1. Pd3BiO6 (Cmmm): DFT (r2SCAN) unit cell volume (Z = 2) 247.8 Å³, volume per atom 12.39 Å³
2. LaLuMn2Al6 (Fm-3m): MACE-MPA-0 (machine-learned potential) unit cell volume 763.2 Å³, number of atoms in the cell 40
3. RuCuNiPt (Pmmm): HSEsol unit cell volume 49.56 Å³, number of atoms in the cell 4, volume per atom 12.39 Å³
4. AlAcSm (Pnma): DFT (r2SCAN) unit cell volume 384.4 Å³, number of formula units Z 4
5. NbCo2Te6 (P-3m1): r2SCAN+rVV10 unit cell volume (Z = 4) 868.7 Å³, volume per atom 24.13 Å³
6. Ru2CoAl3 (P4/mmm): r2SCAN-L unit cell volume (Z = 1) 76.60 Å³
7. ordered InP0.5Sb0.5 (I-42d): DFT-LDA unit cell volume 461.6 Å³, number of atoms in the cell 16
8. SiGe (P6_3mc): GFN1-xTB (tight binding) unit cell volume 185.2 Å³, number of formula units Z 4
9. B20 NiSi (P213): DFT (r2SCAN) unit cell volume (Z = 4) 88.96 Å³, volume per atom 11.12 Å³
10. ZnRb2GeTe4 (I-42m): PET-OMAD-S (machine-learned potential) unit cell volume 525.0 Å³, number of atoms in the cell 16
11. ordered Cd0.5Hg0.5S0.25Se0.25Te0.5 (Cmm2): PET-OMAD-S (machine-learned potential) unit cell volume (16 atoms) 486.9 Å³
12. potassium blue bronze (Mo10K3O30): PBE0 unit cell volume (Z = 2) 1250 Å³
13. Nowotny–Juza lithium zinc nitride: DFT (r2SCAN) unit cell volume (12 atoms) 115.4 Å³, volume per atom 9.620 Å³
14. LuSnPBr (R3m): rVV10 unit cell volume (hexagonal axes, Z = 3) 336.5 Å³
15. GaLiSeS (I2_12_12_1): DFT (PBEsol) unit cell volume (Z = 4) 340.0 Å³
16. NbZr3Hf2N6 (P-62m): SCAN unit cell volume 138.6 Å³, number of atoms in the cell 12
17. TaTiS4 (P-3m1): rev-vdW-DF2 unit cell volume 113.2 Å³, number of formula units Z 1
18. AlIn4Sb5 (R3m): DFT (PBEsol) unit cell volume (hexagonal axes) 1006 Å³, number of formula units Z 3
19. Ag2TiO3 (Fddd): DFT (r2SCAN) unit cell volume 1198 Å³, number of atoms in the cell 96, volume per atom 12.48 Å³
20. SrPtCl6 (R-3m): r2SCAN+D3(BJ) unit cell volume (hexagonal axes, 24 atoms) 615.3 Å³
21. La3PbTe2 (Immm): DFT (r2SCAN) unit cell volume (Z = 2) 423.2 Å³
22. Mg2AsCl (P3m1): r2SCAN+D3(BJ) unit cell volume (4 atoms) 89.99 Å³
23. UHf3N4 (Pm-3m): DFT (r2SCAN) unit cell volume 97.99 Å³, number of atoms in the cell 8
24. ZnK3CsO3 (Cc): DFT (r2SCAN) unit cell volume (32 atoms) 694.7 Å³
25. Pd2V3 (I4/mmm): DFT-LDA unit cell volume 132.7 Å³, number of formula units Z 2, volume per atom 13.27 Å³
26. Zr2Sc4RbB10O2 (P-6m2): DFT (r2SCAN) unit cell volume (Z = 1) 210.0 Å³
27. NaLi2F3 (Immm): DFT (PBE) unit cell volume (Z = 2) 122.4 Å³
28. ZrAg3KSe4 (P-43m): B3LYP unit cell volume (9 atoms) 293.5 Å³
29. Ga2Sc3 (Immm): DFT (r2SCAN) unit cell volume 206.8 Å³, number of atoms in the cell 10
30. Pt3Sn (Fm-3m): OFR2 unit cell volume 261.6 Å³, number of formula units Z 4
31. Zr4FeGa (P4/mcc): DFT (r2SCAN) unit cell volume 237.4 Å³, number of formula units Z 2
32. Ta5Sb (P2/m): SevenNet-l3i5 (machine-learned potential) (remark: doubtful: it relaxed to a cell whose proportions differ from the given one's by over 8%) unit cell volume 112.2 Å³, number of atoms in the cell 6, volume per atom 18.69 Å³